DFT results

[r2SCAN] simple hexagonal Sn (remark: metallic, and in good metals electrons carry most of the heat): B/G = 2.09, longitudinal sound velocity = 3.51 km s⁻¹, S-wave velocity V_S = 1.90 km s⁻¹, mean acoustic wave velocity = 2.12 km s⁻¹, Debye temperature θ_D = 209 K, lower limit of lattice thermal conductivity = 0.45 W/m·K; vs measured: Sn (I41/amd): transverse speed of sound 1.7 km/s (isotropic); Sn (phase not stated): longitudinal speed of sound 3.32 km/s (bulk (plate) velocity); Sn (white, I41/amd): Debye temperature 195 K
[r2SCAN] Sc3Pd2 (space group P4/mmm) (remark: metallic, and in good metals electrons carry most of the heat): B/G = 2.36, longitudinal sound velocity = 5.01 km s⁻¹, S-wave velocity V_S = 2.61 km s⁻¹, mean acoustic wave velocity = 2.92 km s⁻¹, Debye temperature θ_D = 324 K, lower limit of lattice thermal conductivity = 0.79 W/m·K
[r2SCAN] Ti2IrGa (space group Cmmm) (remark: metallic, and in good metals electrons carry most of the heat): B/G = 2.21, longitudinal sound velocity = 5.42 km s⁻¹, S-wave velocity V_S = 2.88 km s⁻¹, mean acoustic wave velocity = 3.22 km s⁻¹, Debye temperature θ_D = 387 K, lower limit of lattice thermal conductivity = 1.0 W/m·K
[r2SCAN] Zr4Ta3 (space group P6/mmm) (remark: metallic, and in good metals electrons carry most of the heat): B/G = 4.88, longitudinal sound velocity = 4.00 km s⁻¹, S-wave velocity V_S = 1.61 km s⁻¹, mean acoustic wave velocity = 1.82 km s⁻¹, Debye temperature θ_D = 197 K, lower limit of lattice thermal conductivity = 0.53 W/m·K
[r2SCAN] LaBiO3 (space group R-3): B/G = 2.16, longitudinal sound velocity = 3.39 km s⁻¹, S-wave velocity V_S = 1.81 km s⁻¹, mean acoustic wave velocity = 2.02 km s⁻¹, Debye temperature θ_D = 233 K, lower limit of lattice thermal conductivity = 0.58 W/m·K
[r2SCAN] γ0-Li2ZnSiO4: B/G = 2.01, longitudinal sound velocity = 6.92 km s⁻¹, S-wave velocity V_S = 3.78 km s⁻¹, mean acoustic wave velocity = 4.22 km s⁻¹, Debye temperature θ_D = 575 K, lower limit of lattice thermal conductivity = 1.7 W/m·K
[r2SCAN] ZrCo4P2 (space group P4_2/mnm) (remark: metallic, and in good metals electrons carry most of the heat): B/G = 1.85, longitudinal sound velocity = 6.72 km s⁻¹, S-wave velocity V_S = 3.76 km s⁻¹, mean acoustic wave velocity = 4.19 km s⁻¹, Debye temperature θ_D = 545 K, lower limit of lattice thermal conductivity = 1.5 W/m·K
[r2SCAN] Cs2AlF5 (space group Pmn21): B/G = 2.37, longitudinal sound velocity = 3.05 km s⁻¹, S-wave velocity V_S = 1.58 km s⁻¹, mean acoustic wave velocity = 1.77 km s⁻¹, Debye temperature θ_D = 197 K, lower limit of lattice thermal conductivity = 0.48 W/m·K
[r2SCAN+rVV10] CaMn8S16 (space group P-3m1) (remark: metallic, and in good metals electrons carry most of the heat): B/G = 1.62, longitudinal sound velocity = 4.92 km s⁻¹, S-wave velocity V_S = 2.86 km s⁻¹, mean acoustic wave velocity = 3.18 km s⁻¹, Debye temperature θ_D = 353 K, lower limit of lattice thermal conductivity = 0.82 W/m·K
[r2SCAN+rVV10] Ag2Au3S3 (space group C2) (remark: metallic, and in good metals electrons carry most of the heat): B/G = 4.22, longitudinal sound velocity = 2.56 km s⁻¹, S-wave velocity V_S = 1.09 km s⁻¹, mean acoustic wave velocity = 1.23 km s⁻¹, Debye temperature θ_D = 131 K, lower limit of lattice thermal conductivity = 0.34 W/m·K
[r2SCAN+U] LiFe(PO4)(OH) (space group P-1): B/G = 1.52, longitudinal sound velocity = 7.33 km s⁻¹, S-wave velocity V_S = 4.33 km s⁻¹, mean acoustic wave velocity = 4.80 km s⁻¹, Debye temperature θ_D = 669 K, lower limit of lattice thermal conductivity = 2.0 W/m·K
[r2SCAN+rVV10] SCl2 (space group P2_12_12_1): B/G = 1.70, longitudinal sound velocity = 3.01 km s⁻¹, S-wave velocity V_S = 1.73 km s⁻¹, mean acoustic wave velocity = 1.92 km s⁻¹, Debye temperature θ_D = 195 K, lower limit of lattice thermal conductivity = 0.42 W/m·K
[r2SCAN+U] NaGdCoWO6 (space group P2_1): B/G = 2.23, longitudinal sound velocity = 5.56 km s⁻¹, S-wave velocity V_S = 2.94 km s⁻¹, mean acoustic wave velocity = 3.29 km s⁻¹, Debye temperature θ_D = 432 K, lower limit of lattice thermal conductivity = 1.2 W/m·K
[r2SCAN] Ca2Ir2B (space group Immm) (remark: metallic, and in good metals electrons carry most of the heat): B/G = 3.09, longitudinal sound velocity = 3.74 km s⁻¹, S-wave velocity V_S = 1.78 km s⁻¹, mean acoustic wave velocity = 2.00 km s⁻¹, Debye temperature θ_D = 228 K, lower limit of lattice thermal conductivity = 0.59 W/m·K
[r2SCAN] GdNi2Si2 (space group I4/mmm) (remark: metallic, and in good metals electrons carry most of the heat): B/G = 1.89, longitudinal sound velocity = 5.75 km s⁻¹, S-wave velocity V_S = 3.20 km s⁻¹, mean acoustic wave velocity = 3.56 km s⁻¹, Debye temperature θ_D = 430 K, lower limit of lattice thermal conductivity = 1.1 W/m·K
[r2SCAN] Eu(SO4)(OH) (space group P21/c): B/G = 2.41, longitudinal sound velocity = 5.03 km s⁻¹, S-wave velocity V_S = 2.60 km s⁻¹, mean acoustic wave velocity = 2.91 km s⁻¹, Debye temperature θ_D = 387 K, lower limit of lattice thermal conductivity = 1.1 W/m·K
[r2SCAN] Ta2NbPt (space group P4_2/mmc) (remark: metallic, and in good metals electrons carry most of the heat): B/G = 2.28, longitudinal sound velocity = 4.85 km s⁻¹, S-wave velocity V_S = 2.55 km s⁻¹, mean acoustic wave velocity = 2.85 km s⁻¹, Debye temperature θ_D = 329 K, lower limit of lattice thermal conductivity = 0.83 W/m·K
[r2SCAN] VCuGaAl (space group Pmmm) (remark: metallic, and in good metals electrons carry most of the heat): B/G = 1.64, longitudinal sound velocity = 6.41 km s⁻¹, S-wave velocity V_S = 3.72 km s⁻¹, mean acoustic wave velocity = 4.13 km s⁻¹, Debye temperature θ_D = 518 K, lower limit of lattice thermal conductivity = 1.4 W/m·K
[r2SCAN] UO2(SeO4) (space group P21/c): B/G = 1.00, longitudinal sound velocity = 2.99 km s⁻¹, S-wave velocity V_S = 1.96 km s⁻¹, mean acoustic wave velocity = 2.14 km s⁻¹, Debye temperature θ_D = 255 K, lower limit of lattice thermal conductivity = 0.61 W/m·K
[r2SCAN+rVV10] Co2MnSe6 (space group C2/m) (remark: metallic, and in good metals electrons carry most of the heat): B/G = 2.68, longitudinal sound velocity = 3.39 km s⁻¹, S-wave velocity V_S = 1.69 km s⁻¹, mean acoustic wave velocity = 1.90 km s⁻¹, Debye temperature θ_D = 211 K, lower limit of lattice thermal conductivity = 0.52 W/m·K
[r2SCAN+U] CsMn2V2O7Cl (space group Pma2): B/G = 2.44, longitudinal sound velocity = 4.26 km s⁻¹, S-wave velocity V_S = 2.19 km s⁻¹, mean acoustic wave velocity = 2.46 km s⁻¹, Debye temperature θ_D = 285 K, lower limit of lattice thermal conductivity = 0.73 W/m·K
[r2SCAN] YScTeO6 (space group P-31c): B/G = 2.03, longitudinal sound velocity = 6.96 km s⁻¹, S-wave velocity V_S = 3.80 km s⁻¹, mean acoustic wave velocity = 4.24 km s⁻¹, Debye temperature θ_D = 538 K, lower limit of lattice thermal conductivity = 1.5 W/m·K
[r2SCAN] Ca3Rh3Zn (space group Cmcm) (remark: metallic, and in good metals electrons carry most of the heat): B/G = 2.24, longitudinal sound velocity = 4.47 km s⁻¹, S-wave velocity V_S = 2.36 km s⁻¹, mean acoustic wave velocity = 2.64 km s⁻¹, Debye temperature θ_D = 285 K, lower limit of lattice thermal conductivity = 0.67 W/m·K
[r2SCAN] ZrCoNiSi2 (space group I-4m2) (remark: metallic, and in good metals electrons carry most of the heat): B/G = 1.73, longitudinal sound velocity = 7.02 km s⁻¹, S-wave velocity V_S = 4.01 km s⁻¹, mean acoustic wave velocity = 4.46 km s⁻¹, Debye temperature θ_D = 557 K, lower limit of lattice thermal conductivity = 1.5 W/m·K